Computed values

## Ba₈As₅Se(100) (I-4), terminated by half a plane of As over 2 Ba
r2SCAN+rVV10 results
surface energy: 0.6 J/m2

## Rh₂AgSn₄(10-11) (R-3m), thickness t = 10.9 Å
TM results
remark: doubtful: it includes the strain energy of another functional's geometry
surface energy: 1.1 J/m2

## AuReN₂(203) (P4₂/mmc)
r²SCAN results
surface energy: 0.5 J/m2

## Y₂Mg₃Zn₃(0001) (R3m)
r²SCAN results
surface energy: 1.1 J/m2